PdLa6Sb2 (space group P-62m) by r2SCAN+rVV10 -> shortest La–Pd bond length 3.02 Å, shortest La–Sb bond length 3.37 Å
arsenic(III) selenide (space group P-3m1) by HSE06 + SOC -> intrinsic carrier concentration n_i at T = 600 K 1.7e+16 cm⁻³, intrinsic carrier concentration n_i at T = 900 K 6.3e+17 cm⁻³
C20H16N2O8 (space group P-1) by r2SCAN+rVV10 shifted to the HSE06 gap -> n_∞ 1.86, high-frequency dielectric constant 3.46, refractive index at 589 nm 1.98, zero-frequency electronic birefringence Δn(0) 0.434, Δn at 589 nm 0.593, Abbe number 6.4
In12AgSr4 (space group Im-3m) by DFT-r2SCAN -> n(Ag 4d) per atom summed over filled states 9.7, centre of gravity of the occupied Ag 4d states with respect to the Fermi energy -5.14 eV, n(In 5s) per atom summed over filled states 1.3, centre of gravity of the occupied In 5s states with respect to the Fermi energy -5.06 eV, n(In 5p) per atom summed over filled states 2.2, centre of gravity of the occupied In 5p states with respect to the Fermi energy -2.41 eV